LiHgVO4 (space group Cmcm, No. 63)
functional: r²SCAN+rVV10
cell volume per atom: 12.8 Å³ per atom

Ba3AgIn2 (space group Cmmm)
functional: r2SCAN
volume-normalized absorption cross section of a small nanosphere in water (400–700 nm): 27 μm²/μm³
volume-normalized absorption cross section of a small nanosphere in water (700–1350 nm): 6.9 μm²/μm³

PdAuZn5 (space group P4/mmm)
functional: r2SCAN
density of states at the Fermi energy: 0.29 per eV per atom

YGaS3 (space group Ama2)
functional: r²SCAN+rVV10
∂E_g/∂p: -138 meV/GPa
calculated ∂E_g/∂(ln V): 2.96 eV
calculated logarithmic volume derivative of the minimum direct bandgap: 2.96 eV
bulk modulus B: 21.5 GPa

K3YSb2O6 (space group P-3m1)
functional: the RPA on the volume (on r²SCAN's orbitals)
volume in the random-phase approximation: 18.54 Å³ per atom

CsZnUTe3 (space group Cmcm, No. 63)
functional: r²SCAN+rVV10
μ_0M: 0.16 T

TiCo2Al2 (space group I4/mmm, No. 139), at 2 GPa
functional: MACE-MPA-0 (machine-learned potential)
remark: doubtful: it relaxed to a cell whose proportions differ from the given one's by over 8%
min. optical phonon freq. at Γ (imag. as negative): 170.0 cm-1

MnZn6Ga (space group Amm2, No. 38)
functional: r2SCAN
minimum manganese–gallium bond distance d_min: 2.68 angstrom
closest Zn–Zn contact distance: 2.69 angstrom

Cs3V5O14 (space group P31m, No. 157)
functional: r2SCAN
principal component of the electric field gradient at the cesium site: 3.31 ×10²¹ V/m²
(V_xx − V_yy)/V_zz at the Cs site: 0.86
Cs quadrupolar coupling constant C_Q (absolute value): 0.274 MHz
highest Cs NQR frequency: 0.054 MHz

Zr3RhIrAuZn3 (space group P-6, No. 174)
functional: r2SCAN
gold 5d occupation number per atom: 9.7
occupied Au 5d band centre relative to E_F: -5.30 eV
zinc 3d occupation number per atom: 9.9
occupied Zn 3d band centre relative to E_F: -7.33 eV

Pb2SnO4 (space group P42/mbc, No. 135)
functional: strained cells' levels (r²SCAN, without spin-orbit coupling)
CBM deformation potential E_def: 3.3 eV

Ca3SbP (space group Pnma, No. 62)
functional: r²SCAN+rVV10
elastic constant C11: 76.9 GPa
elastic constant C12: 27.3 GPa
elastic constant C13: 34.5 GPa
elastic constant C22: 71.4 GPa
elastic constant C23: 25.7 GPa
elastic constant C33: 64.3 GPa

Rb2ZnPo2 (space group Ibam, No. 72), Ga atom occupying a Zn lattice site (Ga(Zn)), 1 out of 6
functional: HSE06
remark: doubtful: it includes the strain energy of another functional's geometry
substitutional energy: 0.89 eV

BaRhIrAs2 (space group I-4m2)
functional: r2SCAN
Im ε_inter at ħω = 3 eV: 11
Im ε_inter at ħω = 5 eV: 7.1

Hf2InN (space group R-3m, No. 166)
functional: r2SCAN
In quadrupolar coupling constant C_Q (absolute value): 452 MHz
highest In NQR frequency: 75.4 MHz
principal component of the electric field gradient at the nitrogen site: -0.06 ×10²¹ V/m²
(V_xx − V_yy)/V_zz at the N site: 0.00
N quadrupolar coupling constant C_Q (absolute value): 0.028 MHz
highest N NQR frequency: 0.021 MHz

Ti4AlSn (space group C2/m, No. 12)
functional: HSE12s
calculated band gap: 0.00 eV

Y3NiCu3 (space group C2/m, No. 12)
functional: r2SCAN
mean Bader effective charge Q_B of Y: 1.55 e
mean Bader effective charge Q_B of Ni: -1.05 e
mean Bader effective charge Q_B of Cu: -1.20 e

La2Pt2Ag (space group P4/mbm)
functional: r2SCAN
La 5d projected DOS at the Fermi level (states/eV per La atom): 1.07
La 4f projected DOS at the Fermi level (states/eV per La atom): 0.091
Pt 5d projected DOS at the Fermi level (states/eV per Pt atom): 0.14
Ag 4d projected DOS at the Fermi level (states/eV per Ag atom): 0.030

CaZn2GeSi (space group I-4m2)
functional: HSE06
remark: without LO-TO splitting
highest-frequency Γ mode without LO–TO splitting: 248 cm-1

orthorhombic GeS2 (space group Fdd2, No. 43), F atom occupying a S lattice site (F(S)), 16b site (0.09, 0.27, 0.41), under growth conditions most favorable to the defect
functional: r²SCAN+rVV10 with HSE06 band edges
defect formation energy at mid-gap: 1.15 eV

Rb2TeO3 (space group C2/m, No. 12)
functional: r2SCAN
principal component of the electric field gradient at the tellurium site: -37.8 ×10²¹ V/m²
(V_xx − V_yy)/V_zz at the Te site: 0.00

La3RuBi (space group P63/mmc, No. 194)
functional: r²SCAN+rVV10
B_0: 44 GPa

Sr2CoSbO6 (space group I4/mmm, No. 139)
functional: r²SCAN+U
average Bader volume per Sr atom: 15.9 Å3
average Bader volume per Co atom: 7.3 Å3
average Bader volume per Sb atom: 8.4 Å3
average Bader volume per O atom: 12.7 Å3

BaZn2Si2 (space group I4/mmm, No. 139)
functional: r2SCAN
Ba phonon band center: 100 cm-1
Zn phonon band center: 122 cm-1
Si phonon band center: 250 cm-1

Pb4Bi3 (space group P63/m)
functional: r²SCAN+rVV10
net magnetization: 0.00 μB per atom

Pb8Ti8O23 (space group Pm, No. 6)
functional: r²SCAN+U
density ρ: 7.68 g cm⁻³
energy relative to the most stable decomposition products: 69 meV per atom

TmPdIn (space group P-62m)
functional: r2SCAN
volume-normalized absorption cross section of a small nanosphere in water (400–700 nm): 18 μm²/μm³
volume-normalized absorption cross section of a small nanosphere in water (700–1350 nm): 6.4 μm²/μm³

FeO(O2)(SO4) (space group P-1)
functional: r²SCAN+rVV10
Fe 3d projected DOS at the Fermi level (states/eV per Fe atom): 0.26
S 3p projected DOS at the Fermi level (states/eV per S atom): 0.001
O 2p projected DOS at the Fermi level (states/eV per O atom): 0.32

Gd7Pt3 (space group P63mc)
functional: r2SCAN
gadolinium 5d occupation number per atom: 2.1
occupied Gd 5d band centre relative to E_F: -1.94 eV
gadolinium 4f occupation number per atom: 7.0
occupied Gd 4f band centre relative to E_F: -5.63 eV
platinum 5d occupation number per atom: 8.9
occupied Pt 5d band centre relative to E_F: -3.72 eV

PtAuGa4 (space group P4/mmm, No. 123)
functional: r2SCAN
Im ε_inter at ħω = 3 eV: 17
Im ε_inter at ħω = 5 eV: 4.2

K4NaHg3F12 (space group Im-3m)
functional: r2SCAN
total spin moment (SOC included): 0.26 μB per formula unit

Zr4NbAl3 (space group C2/m, No. 12)
functional: r2SCAN
average Bader volume per Zr atom: 17.9 Å3
average Bader volume per Nb atom: 22.0 Å3
average Bader volume per Al atom: 21.9 Å3